At the r²SCAN with HSE06 band edges level, Ti on Ga's site in Ga4TiO8 (C2/m) (site 4i at 0.24 0 0.64) (remark: further charges may be stable) shows a FWHM at room temperature of the luminescence from hole capture by a centre of charge 0 of 0.64 eV.
According to r²SCAN with HSE06 band edges, the point defect Al_Si in LaSiBO5 stillwellite (P31) (remark: further charges may be stable) has a PL band width W(300 K) for electron capture by the 0 state of 0.74 eV.
According to r²SCAN with HSE06 band edges, the point defect Fe_Mg in orthorhombic MgTe2O5 (Pbcn) (remark: further charges may be stable) has a PL band width W(300 K) for electron capture by the +1 state of 0.53 eV.
According to r²SCAN with HSE06 band edges, Cl on O's site in LuYO2(O2) (Cm) (site 2a at 0.59 0 0.78) has a PL band width W(300 K) for electron capture by the 0 state of 0.75 eV.
At the r²SCAN with HSE06 band edges level, the point defect W_Al in AlN (aluminum nitride) shows a PL band width W(300 K) for electron capture by the +2 state of 0.66 eV.
At the r²SCAN with HSE06 band edges level, Nb on Zr's site in ZrGeO4 (I41/a) shows a FWHM at room temperature of the luminescence from hole capture by a centre of charge 0 of 0.62 eV.
According to r²SCAN with HSE06 band edges, the point defect Cu_Ba in rhombohedral BTO has a PL band width W(300 K) for electron capture by the +1 state of 0.65 eV.
At the r²SCAN with HSE06 band edges level, the point defect Pm_Ba in barium tungstate-II (at (0.5, 0.56, 0.85) on a 4e lattice site) (remark: further charges may be stable) shows a FWHM at room temperature of the luminescence from hole capture by a centre of charge 0 of 0.70 eV.
According to r²SCAN with HSE06 band edges, the point defect Ni_Mg in tetragonal Cu2MgTiS4 (I-42m) has a FWHM at room temperature of the luminescence from hole capture by a centre of charge -1 of 0.22 eV.
At the r²SCAN with HSE06 band edges level, F on O's site in Y2MoO3(SeO3)3 (P-1) (site 2i at 0.08 0.6 0.38) shows a FWHM at room temperature of the luminescence from hole capture by a centre of charge 0 of 0.72 eV.
According to r²SCAN with HSE06 band edges, the point defect N_O in orthorhombic Y2Mo3O12 (yttrium molybdate) (Pba2) (on the 4c site with fractional coordinates (0.01, 0.37, 0.43)) has a PL band width W(300 K) for electron capture by the 0 state of 0.68 eV.
According to DD-RSH-CAM, the point defect Au_i in beta-silicon nitride has a FWHM at room temperature of the luminescence from hole capture by a centre of charge 0 of 0.66 eV.